Task: estimate the GGA-PBEsol result for tetragonal Y$_{2}$SiMoO$_{8}$ (I$\bar{4}$, #82).
Answer: unit cell volume (24 atoms) 274.6 Å³ and volume per atom 11.44 Å³